Calculated properties

Ag2CdSnTe3S in Cm, no. 8 by r²SCAN+rVV10 → rms displacement at 298 K (S, a) 0.130 Å, rms displacement at 298 K (S, b) 0.151 Å, rms displacement at 298 K (S, c) 0.132 Å
TmCuSi in P6_3/mmc, no. 194 by r2SCAN → rms displacement at 298 K (Tm, c) 0.075 Å, rms displacement at 298 K (Tm, perpendicular to c) 0.079 Å, rms displacement at 298 K (Cu, c) 0.128 Å, rms displacement at 298 K (Cu, perpendicular to c) 0.072 Å, rms displacement at 298 K (Si, c) 0.098 Å, rms displacement at 298 K (Si, perpendicular to c) 0.068 Å